Simulation summary

Compound  Space group  Case  expt.  Method  Remark  Result
Te2SeO7  Pmn21  C on O's site, site 2a at 0 0.66 0.56  -  r2SCAN+rVV10 with HSE06 band edges  -  zero phonon line (electron capture at charge +2) 2.54 eV; relaxation energy (electron capture at charge +2) 1.25 eV; mean phonon energy (electron capture at charge +2) 61 meV; lower bound on the Huang Rhys factor (electron capture at charge +2) 20.6; classical barrier to nonradiative capture (electron capture at charge +2) 0.34 eV; emission peak if radiative (electron capture at charge +2) 1.30 eV
Sc$_2$AsS  I4$_1$/amd  -  -  r²SCAN  -  net magnetic moment 0.0 μB/atom
Zr$_5$Si$_2$Te  I4/mcm  (0 0 1) facet, terminated by a half layer of Te, with 2 Zr beneath  -  r²SCAN  -  tensile surface stress averaged over directions 1.0 N/m
rubidium potassium sodium arsenide RbK₃Na₂As₂  P3m1, no. 156  -  -  r2SCAN+rVV10  -  bulk over shear modulus 1.58; longitudinal sound speed 3.61 km/s; transverse sound speed 2.11 km/s; mean sound speed 2.34 km/s; Debye temperature 218 K; minimum lattice thermal conductivity 0.43 W/(m K)
gamma-tellurium(IV) oxide  -  Sn dopant on a Te site  -  DD-RSH-CAM  further charges may be stable  transition level above valence band (0/-1) 2.85 eV; transition level below conduction band (0/-1) 2.32 eV; transition level above valence band (-1/-2) 2.93 eV; transition level below conduction band (-1/-2) 2.24 eV
HfTa$_2$TiO$_8$  P2/m  at a pressure of 7.5 GPa  -  HSE06  doubtful: the run may have ended in a false, metastable or unconverged electronic or spin state  largest spin moment on one atom 0.901 μB
RbMgBi  P4/nmm  (110)-plane biaxial strain: -2.25%  -  r²SCAN  -  calculated smallest direct gap 1.002 eV
cubic trihafnium tetranitride  I-43d  +3% [110] uniaxial strain, lateral dimensions fixed  -  r²SCAN  -  energy relative to the unstrained cell 8.559 meV/atom; uniaxial stress, positive in tension 7.208 GPa
LiLa$_2$CuO$_2$S$_2$  P-4m2  (100)-plane biaxial strain: -0.8%  -  r2SCAN+D4  -  calculated smallest direct gap 2.405 eV
Ti$_2$CoP  P2$_1$/m  -  -  r²SCAN  -  interband ε2 (0.5 eV) 58; interband ε2 (0.75 eV) 40; interband ε2 (1 eV) 36; interband ε2 (1.25 eV) 31; interband ε2 (1.5 eV) 25; interband ε2 (2 eV) 21
Zr6AlGe  P-1  -  -  r²SCAN  -  density 6.32 g/cm³; energy above competing phases 51 meV/atom; cohesive energy 5.61 eV/atom; states at Fermi level 0.86 per eV per atom
β-magnesium pyrovanadate  -  small electron polaron  -  r²SCAN  -  trapping energy 0.83 eV; level below conduction band 1.76 eV; distortion energy 0.93 eV; hopping barrier 0.33 eV
r-BN  R3m  +1% biaxial strain in the (0001) plane  -  rev-vdW-DF2  -  lowest optical phonon at the zone centre (negative if imaginary) 745.7 cm⁻¹
Pm-3n W(100) on Fm-3m ScAs(100)  -  -  -  r2SCAN+rVV10  -  work of separation 2.74 J/m²; shortest distance across 2.47 Å; contact potential 0.94 eV
HfNi$_5$P  P4/mmm  -  -  r²SCAN  -  absorption of a small sphere in water (400 to 700 nm) 12 μm²/μm³; absorption of a small sphere in water (700 to 1350 nm) 3.4 μm²/μm³
film of P6$_3$/mmc ZrNi$_3$(0001) on P6$_3$/mmc V$_2$AlC(0001)  -  -  -  r2SCAN+rVV10  -  work of separation 4.72 J/m²; shortest distance across 2.33 Å; contact potential -0.31 eV
In$_3$S$_4$  Fd-3m  (3 1 1) facet, terminated by a half layer of In, with 3 S beneath  -  r²SCAN  -  work function 4.5 eV
Cs$_2$Pb$_2$I$_3$Cl$_2$Br  Amm2  -  -  PET-OMat-S (machine-learned potential)  doubtful: the cell and its end members may not have kept one structure  energy of mixing from Cs2Pb2Cl5Br and Cs2Pb2I5Br in the Amm2 structure 8.616 meV/atom
Zn4TeS3  P-43m  -  -  G0W0@r2SCAN  -  calculated band gap by G0W0 2.64 eV
La$_8$SnBi$_5$  I-4  -  -  r2SCAN+rVV10  -  resistivity times mean free path along worst axis 61.6 ×10⁻¹⁶ Ω m²; spin polarisation of current 54 %
Y$_4$PdTe$_2$Se  P2/m  -  -  r2SCAN+rVV10  -  absorption of a small sphere in water (400 to 700 nm) 15 μm²/μm³; absorption of a small sphere in water (700 to 1350 nm) 14 μm²/μm³
LaLi$_4$In  Cmmm  -  -  PET-OMAD-S (machine-learned potential)  -  lowest optical phonon at the zone centre (negative if imaginary) -134.5 cm⁻¹
MgCl$_2$/Bi$_2$Se$_3$ heterobilayer  -  -  -  r2SCAN+rVV10 with HSE06 band edges  -  electron barrier from the lower sheet into the upper 3.64 eV
LaNi gate on a-Al$_2$O$_3$  -  -  -  r2SCAN with HSE06 band edges  a learned potential made the glass; doubtful  hole barrier 5.017 eV
amorphous Ti56Zr32Al12  -  -  -  r²SCAN  a learned potential made the glass; some cells are partly ordered; this method failed its lab check  total thermal conductivity (600 K) 9.25 W/(m K)
Ag$_5$Mn$_2$F$_{12}$  C2/m  -  -  r2SCAN+SOC  -  orbital moments (spins along b, Mn) -0.018 μB; orbital moments (spins along [0.01 0 1], Mn) -0.023 μB
BaAu2As2  C2/m  -  -  r²SCAN  -  volume 24 Å³/atom
La$_2$Ni$_{15}$Al$_2$  R-3m  -  -  r²SCAN  -  site moments (La) -0.06 μB
MgZr$_2$Cu  P4mm  -  -  r²SCAN  -  bulk modulus 77 GPa
Zr$_4$Ru$_7$Ge$_6$  Im-3m  -  -  r²SCAN  -  colour CIELAB (L*) 81; colour CIELAB (a*) -2; colour CIELAB (b*) 7; colour CIELAB (C*) 8
Fe2WO6  Pnnm  -  -  r2SCAN+U  -  gap slope with pressure -9.1 meV/GPa; calculated gap slope with log volume 1.14 eV; calculated least direct gap slope with log volume 1.14 eV; log moment slope with log volume 0.11; hydrostatic bulk modulus 125 GPa
mercury(II) chromate (HgCrO$_4$)  P2$_1$/c  -  density = 6.14 g/cm³  r²SCAN  -  shear modulus 14.9 GPa; Young's modulus 38.0 GPa; Poisson ratio 0.28; density 6.07 g/cm³; hydrostatic bulk modulus 27.1 GPa; universal anisotropy index 0.77